Computed values

formula & space group & system & method & remark & result \\
\hline
GaMgSr2 & Fm-3m, #225 & - & r2SCAN meta-GGA & - & states at the Fermi level 0.70 per eV per atom \\
Sn5Te6 & C2/m, #12 & - & r2SCAN+rVV10 & - & mean Bader basin volume (Sn) 24.3 Å³; mean Bader basin volume (Te) 38.7 Å³ \\
GaFeGe & F-43m, #216 & - & SCAN & - & volume 15 Å³/atom \\
BiScSe3 & P21/m & - & r2SCAN+rVV10 & - & theoretical least direct gap with spin-orbit coupling 0.97 eV \\
TbKGeS4 & P2_1, #4 & - & r2SCAN+rVV10 & 4f levels left out & energy above hull 0.0 meV/atom; density 3.80 g/cm³ \\
In2SrP2 & P6_3/mmc, #194 & phosphorus-site selenium (SeP), optimal growth conditions for forming the defect & r2SCAN+rVV10 with HSE06 band edges & further charges may be stable & formation energy with Fermi level in mid gap 1.27 eV \\
ScBiO3 & Pcca, #54 & - & r2SCAN meta-GGA & - & mean Bader basin volume (Bi) 20.2 Å³; mean Bader basin volume (Sc) 9.5 Å³; mean Bader basin volume (O) 15.3 Å³ \\
ordered LaLiSi0.25Ge0.75 & C2, #5 & in the unit cell of La4Zn4SiGe3 & HSE06 hybrid DFT & - & density of states within about 0.4 eV of the Fermi level 0.680 states/eV per atom \\
Sc3AuN & Imma & - & r2SCAN meta-GGA & - & volume 17 Å³/atom \\
R-3m CdCN2(01-12) on F-43m CdS(110) & - & - & r2SCAN+rVV10 & - & work of separation 0.459 J/m²; shortest distance across 2.36 Å; interface dipole -0.258 eV \\
spinel Ni3S4 & - & - & r2SCAN meta-GGA & - & density of states within about 0.4 eV of the Fermi level 0.584 states/eV per atom \\
RhCoCa2O6 & P-1, #2 & - & r2SCAN+U & - & elastic constant (C44) 56.0 GPa; elastic constant (C55) 72.0 GPa; elastic constant (C66) 89.1 GPa; elastic constant (C14) 1.0 GPa; elastic constant (C15) 13.2 GPa; elastic constant (C16) 5.5 GPa \\
ZnI2O6 & P2_1, #4 & - & r2SCAN meta-GGA & - & powder d 8.31 pm/V; largest d with pump and harmonic polarised alike 10.5 pm/V; Miller ratio 0.347 pm/V \\
ordered Sc0.75Al0.25N & R-3m, #166 & - & DFT (PBEsol) & - & energy relative to the P2/m order -36.93 meV/atom \\
PtNiCu2 & I4/mmm & - & r2SCAN+rVV10 & - & density of states within about 0.2 eV of the Fermi level 1.044 states/eV per atom; Drude plasma energy (mean over directions) 6.098 eV; Drude plasma energy (in the basal plane) 6.370 eV; Drude plasma energy (along c) 5.515 eV; resistivity times mean free path, ρλ (mean over directions) 7.146 10⁻¹⁶ Ω m²; resistivity times mean free path, ρλ (in the basal plane) 6.316 10⁻¹⁶ Ω m² \\
TaTi4Ba5O15 & Cmmm, #65 & - & HSE06 hybrid DFT & - & theoretical band gap 0.0 eV \\
amorphous O-Al-Hf (25 at.% Al and 12.5 at.% Hf, balance O) & - & aluminum-site molybdenum (MoAl), mean across sites & HSE06 hybrid DFT & this method missed its lab check; a learned potential made the glass; often inside a band & vertical level above valence band (charge 0 to -1) 5.75 eV; vertical level below conduction band (charge 0 to -1) -0.02 eV \\
C6H2O2Br4 & P2_1/c, #14 & - & r2SCAN+rVV10 & - & quadrupole coupling size (O) 9.77 MHz; highest NQR line (O) 2.66 MHz \\
CoMnW4Ti2 & P-4m2, #115 & 1/1 SL & DFT (PBEsol) & - & density of states within about 0.4 eV of the Fermi level 0.805 states/eV per atom; spin polarisation near the Fermi level 6.53 %; largest spin moment on one atom 0.587 μB \\
trigonal HfS2 (0001)/cubic ZnS (110), coincidence cell 3 & - & - & r2SCAN+rVV10 & - & work of separation 0.206 J/m²; shortest distance across 3.34 Å; interface dipole -0.0172 eV \\
V5Mo6Al & Cmmm & - & r2SCAN meta-GGA & - & mean Bader charge (V) 0.53 e; mean Bader charge (Mo) -0.55 e; mean Bader charge (Al) 0.65 e \\
Au6Rb4Se3S2 & P31m, #157 & - & r2SCAN+rVV10 & - & mean Bader basin volume (Rb) 27.8 Å³; mean Bader basin volume (Au) 30.6 Å³; mean Bader basin volume (Se) 34.8 Å³; mean Bader basin volume (S) 23.3 Å³ \\
Zn2La4O & I4/mmm, #139 & - & r2SCAN meta-GGA & - & mean interband ε2 from 800 to 2500 nm 32 \\
CuZn2AlTe4 & I-42m & - & r2SCAN meta-GGA & - & lattice thermal conductivity along a at 300 K by the Boltzmann equation in r2SCAN 11.32 W/(m K); lattice thermal conductivity along b at 300 K by the Boltzmann equation in r2SCAN 11.32 W/(m K); lattice thermal conductivity along c at 300 K by the Boltzmann equation in r2SCAN 11.20 W/(m K); free path beyond which half of the heat is carried at 300 K by the Boltzmann equation in r2SCAN 205.1 nm; mean lattice thermal conductivity with one isotope of each element at 300 K by the Boltzmann equation in r2SCAN 11.57 W/(m K); share of the heat-carrying phonons' scattering that is by four-phonon collisions at 300 K by the Boltzmann equation in r2SCAN 14.9 % \\
AlAuTe2 & P4_2/m, #84 & tellurium-site fluorine (FTe) & HSE06 hybrid DFT & - & transition level above valence band (+1/-1) 1.47 eV; transition level below conduction band (+1/-1) 0.96 eV \\
SnRu & P6_3/mmc, #194 & - & DFT (PBEsol) & - & density of states within about 0.2 eV of the Fermi level 0.771 states/eV per atom; mean Fermi velocity 4.814 10⁵ m/s \\
PdPS & Pbcn, #60 & missing sulfur atom (VS), optimal growth conditions for forming the defect & r2SCAN+rVV10 with HSE06 band edges & further charges may be stable & formation energy with Fermi level in mid gap 2.26 eV \\
Ti3O & Cmmm, #65 & - & r2SCAN meta-GGA & - & unscreened plasma energy of free electrons 3.67 eV; least unscreened plasma energy over polarisations 3.02 eV; lowest plasmon 8.38 eV; sunlight absorbed by an opaque piece 42 %; daylight through a 10 nm film 18 %; width of hyperbolic range 0.00 eV \\
amorphous Si0.63Mg0.24B0.13O1.7 & - & - & r2SCAN+rVV10 & a learned potential made the glass & harmonic heat capacity (500 K) 1.02 J/(g K); harmonic heat capacity (600 K) 1.08 J/(g K) \\
CoMg30BiO32 & P4/mmm, #123 & - & r2SCAN+U & - & mean electron mass 0.59 m_e \\
YScZrO5 & P21/c & - & r2SCAN meta-GGA & - & density 5.03 g/cm³; energy above competing phases 33 meV/atom; cohesive energy 7.31 eV/atom \\
Al in place of Si at the interface of TiN(111) on 4H-SiC(0001) & - & 0.76×10¹⁴ per cm² & r2SCAN meta-GGA & the reference site may not be converged; an idealized interface; this method failed its lab check on Si and Ge & segregation energy (from the interior of 4H-SiC) -0.51 eV \\